Compound; Symmetry; Method; States at the Fermi level per eV per atom of its element (Cu 3d); States at the Fermi level per eV per atom of its element (Ag 4d); States at the Fermi level per eV per atom of its element (Au 5d)
triclinic Au2Ag2Cu7; P-1; r²SCAN; 0.093; 0.045; 0.079